Calculated properties

Crystal; Symmetry; System; Functional; Remark; Solution energy E_sol at solute saturation [eV]; Solute-induced volume change [Å³ per solute atom]
CoNbAs; Pnma; dilute Sn solute; DFT (r2SCAN); it replaces As; 1.12; 7.9